First-principles data

## PtSnSb2 [P-1]
HSE06 with spin-orbit coupling results
SOC-included electronic gap at the HSE06 level: 0.00 eV
E_inv (HSE06, negative for inverted bands): -0.93 eV
HSE06 topological band gap: 0.00 eV